DFT results

With r2SCAN+rVV10, we obtain for triclinic C24H30B2N2O2 (space group P-1) a d_NN(C–H) of 1.08 angstrom, a d_NN(C–O) of 1.33 angstrom, a d_NN(C–N) of 1.34 angstrom, a d_NN(C–C) of 1.38 angstrom and a d_NN(B–O) of 1.50 angstrom.
With DD-RSH-CAM, we obtain for an interstitial hydrogen atom in tetragonal ordered Mg0.25Cd0.75Te (space group I-42m) an ε(+/-) − E_v of 1.49 eV and an E_c − ε(+/-) of 0.99 eV.